Formula  Symmetry  System  Method  Remark  Lattice thermal conductivity κ_L of an individual 100 nm crystallite along the a axis [W/m-K]  b-axis lattice thermal conductivity of a single 100 nm grain [W/m-K]  Lattice thermal conductivity along the c axis within a single 100 nm grain [W/m-K]
monoclinic AlNbO4  C2/m  temperature: 600 K  r2SCAN meta-GGA  -  3.4  5.2  3.9
monoclinic K2MgSe4Zn2  C2/m  temperature: 300 K  r²SCAN+rVV10  -  0.67  1.1  0.50
monoclinic N3WY  P21/m  temperature: 300 K  r2SCAN meta-GGA  -  3.6  9.4  4.2
GeAsS  Pnna  at 300 K  r²SCAN+rVV10  -  4.0  4.2  0.51
InP2S6  R3  at 600 K  r²SCAN+rVV10  metallic, and in good metals electrons carry most of the heat; the lattice part leaves out scattering by electrons, so may be too high  1.3  1.3  0.40
NiAs-type MgSe  P63/mmc  temperature: 300 K  r2SCAN meta-GGA  -  3.5  3.5  4.8
tetragonal Ba2MnNbO6  I4/mmm  temperature: 300 K  r²SCAN+U  -  5.2  5.2  3.7
MgSnTeO6  P-31c  at 300 K  r2SCAN meta-GGA  -  10  10  13
tetragonal Be2K2Na4O5  P42/mnm  temperature: 600 K  r2SCAN meta-GGA  -  1.9  1.9  1.1
BaGe2  Pnma  at 300 K  r2SCAN meta-GGA  -  0.73  0.92  0.82
orthorhombic BaO5Y2Zn  Pnma  temperature: 300 K  r2SCAN meta-GGA  -  2.3  3.1  2.2
hexagonal CuF3  P6322  temperature: 600 K  r2SCAN meta-GGA  -  4.4  4.4  7.8
Sr2ZnBiAs  Cmc21  at 600 K  r²SCAN+rVV10  -  0.92  0.44  0.52
monoclinic O6Ta2V  C2/m  temperature: 600 K  r²SCAN+U  -  2.0  3.2  1.7
tetragonal CuGa3P2Se2  P-4m2  temperature: 600 K  r2SCAN meta-GGA  -  3.2  3.2  1.5
orthorhombic FeO6Y3  Cmc21  temperature: 600 K  r²SCAN+U  -  2.2  1.9  2.9